{"compound": "Ni8SiP2", "space_group": "P-3", "method": "r2SCAN", "mass that the first step takes up as Mg [%]": 2.4}